Calculated properties

Compound & Symmetry & Method & Result \\
\hline
Si8C2SnGe5 & Fmm2 & GGA-PBEsol & cell volume (64 atoms) 1198 Å³ \\
Pd$_{6}$TiZr & P6$_{3}$/mmc & SevenNet-l3i5 (machine-learned potential) & cell volume 253.6 Å³; number of formula units Z 2 \\